Simulation summary

## ordered Mg0.75Cd0.25Po (P-43m)
r²SCAN+rVV10 results
electric field gradient asymmetry η at the polonium nucleus: 0.00

## Pt2RhIn (I-4m2)
DFT-r2SCAN results
electric field gradient asymmetry η at the rhodium nucleus: 0.00
electric field gradient Vzz at In: -2.11 ×10²¹ V/m²
electric field gradient asymmetry η at the indium nucleus: 0.00
magnitude of the In quadrupole coupling constant: 39.4 MHz
max. NQR freq. (In): 6.57 MHz

## Sc2RuRh (P4/mmm)
DFT-r2SCAN results
electric field gradient asymmetry η at the rhodium nucleus: 0.00

## Ti2MnCoPt2Al2 (P-4m2)
DFT-r2SCAN results
electric field gradient asymmetry η at the cobalt nucleus: 0.00

## Fr2OsO2F4 (C2/m)
DFT-r2SCAN results
electric field gradient asymmetry η at the francium nucleus: 0.97
electric field gradient Vzz at O: -7.38 ×10²¹ V/m²
electric field gradient asymmetry η at the oxygen nucleus: 0.03
magnitude of the O quadrupole coupling constant: 4.57 MHz
max. NQR freq. (O): 1.37 MHz

## HfRuIr2 (P4/mmm)
DFT-r2SCAN results
electric field gradient asymmetry η at the hafnium nucleus: 0.00
electric field gradient asymmetry η at the ruthenium nucleus: 0.00

## ZrVGe (P4/nmm)
DFT-r2SCAN results
electric field gradient asymmetry η at the germanium nucleus: 0.00
magnitude of the Ge quadrupole coupling constant: 3.31 MHz
max. NQR freq. (Ge): 0.551 MHz

## Ba4YCu3O9 (Pm-3n)
DFT-r2SCAN results
electric field gradient asymmetry η at the copper nucleus: 0.07
magnitude of the Cu quadrupole coupling constant: 31.8 MHz
max. NQR freq. (Cu): 15.9 MHz

## Hg3HfSe2F6 (P-3m1)
DFT-r2SCAN results
electric field gradient asymmetry η at the hafnium nucleus: 0.00
electric field gradient Vzz at Se: -6.03 ×10²¹ V/m²
electric field gradient asymmetry η at the selenium nucleus: 0.00

## Ni2PdSe4 (Fd-3m)
DFT-r2SCAN results
electric field gradient asymmetry η at the selenium nucleus: 0.00

## Co2AuZn3 (Cmmm)
DFT-r2SCAN results
electric field gradient asymmetry η at the cobalt nucleus: 0.96
magnitude of the Co quadrupole coupling constant: 18.8 MHz

## Hf2Pd2Au (Cmcm)
DFT-r2SCAN results
electric field gradient asymmetry η at the hafnium nucleus: 0.89
magnitude of the Hf quadrupole coupling constant: 475 MHz
max. NQR freq. (Hf): 93.1 MHz
electric field gradient Vzz at Pd: -4.24 ×10²¹ V/m²
electric field gradient asymmetry η at the palladium nucleus: 0.11

## NbPdAu (Pnma)
DFT-r2SCAN results
electric field gradient asymmetry η at the niobium nucleus: 0.92
magnitude of the Nb quadrupole coupling constant: 7.78 MHz
max. NQR freq. (Nb): 1.20 MHz
electric field gradient Vzz at Pd: -3.02 ×10²¹ V/m²
electric field gradient asymmetry η at the palladium nucleus: 0.23

## sulvanite Cu3NbTe4 (P-43m)
r²SCAN+rVV10 results
electric field gradient asymmetry η at the tellurium nucleus: 0.00

## Rb2LiNiCl6 (P-3m1)
r²SCAN+U+rVV10 results
electric field gradient asymmetry η at the nickel nucleus: 0.00
magnitude of the Ni quadrupole coupling constant: 0.211 MHz
max. NQR freq. (Ni): 0.105 MHz
electric field gradient Vzz at Cl: 16.4 ×10²¹ V/m²
electric field gradient asymmetry η at the chlorine nucleus: 0.11
magnitude of the Cl quadrupole coupling constant: 32.5 MHz

## LaPtGe3 (I4mm)
DFT-r2SCAN results
electric field gradient asymmetry η at the lanthanum nucleus: 0.00

## Cs4KCd3F12 (Im-3m)
DFT-r2SCAN results
electric field gradient asymmetry η at the cadmium nucleus: 0.00